Task: estimate the r2SCAN+U result for monoclinic Na2Ti3Cl8 in C2/m.
Answer: ratio of bulk modulus to shear modulus 2.50, longitudinal elastic wave velocity (vl) 3.92 km/s, shear-wave speed cs 2.00 km/s, Debye-averaged speed of sound 2.25 km/s, Debye temperature (ΘD) 230 K and minimal lattice thermal conductivity (k_min) 0.52 W m⁻¹ K⁻¹

Q: What does PBEsol+DMFT give for monoclinic Fe9Al2Ga in C2/c?
A: The long-time d-shell moment in the paramagnet (maximum over sites) is 2.226 μB and the max. d-shell μ_inst is 2.546 μB.

Task: estimate the r2SCAN+rVV10 result for tetragonal Na2CdSnS4 in I-4.
Answer: shear modulus G 7.2 GPa, modulus of elasticity in tension 19.9 GPa, Poisson ratio 0.38, mass per unit volume 3.25 g cm⁻³, inverse volume compressibility 18.7 GPa and elastic anisotropy index Aᵁ 9.2

Task: estimate the r2SCAN+SOC result for holes in triclinic ordered Ge0.3125Si0.6875 in P1 (remark: The undoped crystal's own electrons and holes change the coefficient by 10 μV/K or more up to 10¹⁹ per cm³ at 900 K, and the second set's often at heavier doping and lower temperature too. Those values hang on the gap, and on giving electrons and holes the same relaxation time. r2SCAN usually makes a gap too narrow. HSE06 gives these bands a gap of 1.03 eV).
Answer: (S²σ/τ)_max at T = 300 K 12 ×10¹⁰ W/(m K² s), (S²σ/τ)_max at T = 600 K 34 ×10¹⁰ W/(m K² s) and (S²σ/τ)_max at T = 900 K 56 ×10¹⁰ W/(m K² s)

Task: estimate the r2SCAN+rVV10 result for monoclinic PaS2Br2 in C2/m.
Answer: size of the spin moment per protactinium atom with spin-orbit interaction included 0.79 μB and total spin magnetic moment with spin-orbit coupling 0.93 μB per formula unit

Q: What does r2SCAN give for tetragonal La2Ni4P3 in I-4m2?
A: The imaginary part of the dielectric constant due to interband transitions at 3 eV is 13 and the imaginary part of the dielectric constant due to interband transitions at 5 eV is 8.6.

Task: estimate the r2SCAN+SOC result for MnIrGe in P-62m.
Answer: local orbital moment on Mn for spin quantisation along the a axis 0.037 μB

Q: What does r2SCAN+rVV10 give for monoclinic Ag2HgSiSe3S in Cm?
A: The second-order elastic constant C46 is -1.1 GPa.

Q: What does r2SCAN give for orthorhombic Ba3Ag4In4 in Immm?
A: The second-order elastic constant C44 is 11.5 GPa, the second-order elastic constant C55 is 17.9 GPa and the second-order elastic constant C66 is 13.6 GPa.

Q: What does DD-RSH-CAM give for the hydrogen interstitial (H(i)) in chalcopyrite ZGP in I-42d?
A: The charge-state transition level (+1/-1) referenced to the VBM is 1.38 eV and the charge-state transition level (+1/-1) under the CBM is 0.53 eV.

Q: What does r2SCAN give for tetragonal La2MgNi4Ga3 in P-4m2?
A: The R(450 nm) is 53 %, the R(550 nm) is 58 %, the R(633 nm) is 65 % and the R(650 nm) is 65 %.

Task: estimate the r2SCAN with HSE06's shift result for amorphous N34H33Si33 at 2.210 g/cm³ (remark: a learned potential made the glass; this method failed a lab check: refractive index).
Answer: RI at 633 nm 1.904

Q: What does r2SCAN give for Zr2Ru5AlB2 in P4/mbm?
A: The Vzz(Zr) is 6.47 ×10²¹ V/m², the asymmetry parameter of the electric field gradient at Zr is 0.73, the magnitude of CQ(Zr) is 27.6 MHz, the highest Zr NQR frequency is 7.63 MHz, the Vzz(Al) is 0.87 ×10²¹ V/m² and the asymmetry parameter of the electric field gradient at Al is 0.00.

Task: estimate the r2SCAN result for tetragonal ZrTi2AuO in P4/mmm.
Answer: ρλ figure of merit along the worst transport axis 34.4 ×10⁻¹⁶ Ω m²

Task: estimate the r2SCAN result for ScFeNiGe2 in I-4m2.
Answer: 3d-projected local density of states at the Fermi level per eV per scandium atom 0.69, 3d-projected local density of states at the Fermi level per eV per iron atom 0.95, 3d-projected local density of states at the Fermi level per eV per nickel atom 0.33, 4s-projected local density of states at the Fermi level per eV per germanium atom 0.010 and 4p-projected local density of states at the Fermi level per eV per germanium atom 0.14

Q: What does r2SCAN+U give for tetragonal iron(II) tantalate(100) surface in P42/mnm (2 O termination above O, from the bulk band edges)?
A: The CBM depth below vacuum is 4.6 eV.